According to DD-RSH-CAM, Ag_{i} in orthorhombic YAgSe2 in P2_12_12_1, no. 19 has an E(+/0) - E_VBM of 2.27 eV and a donor ionization energy (+/0) of 0.05 eV.

According to HSE06 hybrid DFT, interstitial Te in Al2TeSe2 in I41md has an E(2+/0) - E_VBM of 0.40 eV, an E_CBM - E(2+/0) of 2.88 eV, an acceptor ionization energy (0/−) of 2.52 eV, an E_CBM - E(0/−) of 0.77 eV, an E(−/2−) - E_VBM of 2.81 eV and an E_CBM - E(−/2−) of 0.48 eV.

According to HSE06 hybrid DFT, V_{Ta} in monoclinic holmium tantalate in C2/c, no. 15 (remark: 4f levels left out) has an acceptor ionization energy (0/−) of 2.14 eV, an E_CBM - E(0/−) of 3.58 eV, an E(−/2−) - E_VBM of 2.52 eV and an E_CBM - E(−/2−) of 3.20 eV.

At the PBE0 level, the Zr_{Al}–N_{O} complex in sapphire (aluminum oxide) shows an E(2+/+) - E_VBM of 1.48 eV, an E(+/0) - E_VBM of 2.51 eV, an acceptor ionization energy (0/−) of 7.29 eV and an E(−/2−) - E_VBM of 8.48 eV.

According to r2SCAN with HSE06 band edges, O vacancy in Ca2PtSnO6 in P21/c (site 4e at 0.14 0.2 0.45) has an E(2+/+) - E_VBM of 0.44 eV, an E_CBM - E(2+/+) of 2.31 eV, an E(+/0) - E_VBM of 1.11 eV, a donor ionization energy (+/0) of 1.64 eV, an acceptor ionization energy (0/−) of 2.46 eV and an E_CBM - E(0/−) of 0.30 eV.

At the r2SCAN+rVV10 with HSE06 band edges level, F on S's site in Ba3Sb2S7 in C2/c (site 8f at 0.25 0.1 0.63) (remark: further charges may be stable) shows an E(+/−) - E_VBM of 1.25 eV and an E_CBM - E(+/−) of 1.53 eV.

At the r2SCAN meta-GGA level, the V_{Si}–Al_{Si} complex in 4H-silicon carbide in P6_3mc, no. 186 (remark: Al_Si–v_Si(+1) can rearrange into a lower defect; Al_Si–v_Si(0) can rearrange into a lower defect; Al_Si–v_Si can rearrange into a lower defect; at or just beyond a band edge in HSE06) shows an E(+/0) - E_VBM of -0.24 eV.

At the r2SCAN with HSE06 band edges level, In_{Bi} in orthorhombic AgBi2InS5 in Cmc2_1, no. 36 (at (0, 0.35, 0.28), Wyckoff 4a) (remark: further charges may be stable) shows an acceptor ionization energy (0/−) of 1.04 eV, an E_CBM - E(0/−) of 0.82 eV, an E(−/2−) - E_VBM of 1.13 eV and an E_CBM - E(−/2−) of 0.73 eV.

According to r2SCAN meta-GGA, C_{i} in amorphous Si40N40O20 (average over sites) (remark: the same calculation in HSE06 failed its lab check in oxides; a learned potential made the glass) has an E(2+/+) - E_VBM of 0.73 eV, an E(+/0) - E_VBM of 0.38 eV, an acceptor ionization energy (0/−) of 2.16 eV, an E(−/2−) - E_VBM of 2.58 eV, an E(2+/0) - E_VBM of 0.55 eV and an E(0/2−) - E_VBM of 2.37 eV.

According to r2SCAN with HSE06 band edges, V_{Ti} in orthorhombic Ti3O3N2 in Cmcm, no. 63 (4c site (0, 0.2, 0.25)) (remark: further charges may be stable) has an E(2+/0) - E_VBM of 1.70 eV, an E_CBM - E(2+/0) of 1.04 eV, an E(0/4−) - E_VBM of 1.71 eV and an E_CBM - E(0/4−) of 1.03 eV.

According to DD-RSH-CAM, V_{O} in orthorhombic Ga4SnO7 in Pmn2_1, no. 31 (Wyckoff position 4b at (0.14, 0.18, 0.65)) (remark: further charges may be stable) has an E(2+/0) - E_VBM of 2.54 eV and an E_CBM - E(2+/0) of 2.63 eV.

According to DD-RSH-CAM, N_{S} in orthorhombic SrLaAgSe2S in Cmcm, no. 63 (remark: further charges may be stable) has an acceptor ionization energy (0/−) of 0.62 eV and an E_CBM - E(0/−) of 1.93 eV.

At the DD-RSH-CAM level, Si_{Al} in monoclinic GaAl2P3 in Cc, no. 9 (at (0.5, 0.08, 0.5), Wyckoff 4a) shows an E(+/0) - E_VBM of 2.39 eV and a donor ionization energy (+/0) of 0.05 eV.

At the HSE06 hybrid DFT level, Ba vacancy in BaMg5Bi4 in P-3m1 shows an acceptor ionization energy (0/−) of 0.00 eV, an E_CBM - E(0/−) of 0.59 eV, an E(−/2−) - E_VBM of 0.03 eV and an E_CBM - E(−/2−) of 0.56 eV.

At the HSE06 hybrid DFT level, H_{i} in cubic In7AlAs8 in F-43m, no. 216 shows an E(+/0) - E_VBM of 0.69 eV and a donor ionization energy (+/0) of 0.00 eV.

According to r2SCAN with HSE06 band edges, Li_{Cd} in tetragonal CsRb2CdH5 in I4/mcm, no. 140 (remark: further charges may be stable) has an E(+/−) - E_VBM of 1.50 eV and an E_CBM - E(+/−) of 2.29 eV.

At the DD-RSH-CAM level, a native vanadium interstitial in tetragonal lanthanum vanadate in I4_1/amd, no. 141 shows an E(4+/3+) - E_VBM of 2.29 eV, an E_CBM - E(4+/3+) of 3.97 eV, an E(3+/2+) - E_VBM of 2.78 eV and an E_CBM - E(3+/2+) of 3.47 eV.

At the DD-RSH-CAM level, F on O's site in Na2Ca3B5O8(SO4)2(OH)2Cl in C2/c (site 8f at 0.15 0.14 0.27) shows an E(+/−) - E_VBM of 7.10 eV and an E_CBM - E(+/−) of 2.95 eV.

According to HSE06 hybrid DFT, Gd_{Cu} in orthorhombic BaCu6Ge2S8 in Pbcm, no. 57 (crystallographic site 8e, x/a = 0.44, y/b = 0.59, z/c = 0.55) (remark: 4f levels left out) has an E(2+/0) - E_VBM of 1.09 eV, an E_CBM - E(2+/0) of 1.00 eV, an E(0/2−) - E_VBM of 1.71 eV and an E_CBM - E(0/2−) of 0.38 eV.

According to r2SCAN+rVV10 with HSE06 band edges, Cd_{i} in monoclinic CdZnSe2 in Cm, no. 8 (remark: further charges may be stable) has an E(2+/0) - E_VBM of 1.76 eV and an E_CBM - E(2+/0) of 0.09 eV.

At the r2SCAN with HSE06 band edges level, V_{Si} in tetragonal Cd2SnSiP4 in I-4, no. 82 shows an E(−/2−) - E_VBM of 1.74 eV and an E_CBM - E(−/2−) of 0.22 eV.

According to r2SCAN with HSE06 band edges, Bi_{i} in monoclinic bismuth tetratitanate in C2/c, no. 15 (remark: further charges may be stable) has an E(3+/+) - E_VBM of 3.14 eV and an E_CBM - E(3+/+) of 0.45 eV.

According to HSE06 hybrid DFT, Ta_{Li} in beta-lithium orthotantalate in C2/c, no. 15 (Wyckoff site 8f, x = 0.04, y = 0.1, z = 0.13) has an acceptor ionization energy (0/−) of 5.13 eV, an E_CBM - E(0/−) of 1.08 eV, an E(−/3−) - E_VBM of 5.57 eV, an E_CBM - E(−/3−) of 0.64 eV, an E(3−/4−) - E_VBM of 6.01 eV and an E_CBM - E(3−/4−) of 0.20 eV.

According to r2SCAN with HSE06 band edges, Ga_{Na} in β-sodium gallate (remark: further charges may be stable) has an E(2+/+) - E_VBM of 3.35 eV, an E_CBM - E(2+/+) of 1.31 eV, an E(+/0) - E_VBM of 3.38 eV and a donor ionization energy (+/0) of 1.27 eV.